crystal & method & shortest distance across [Å] \\
\hline
cubic Si(111) with a rhombohedral AgScO2(0001) overlayer, coincidence cell 3 & r2SCAN+rVV10 & 2.30 \\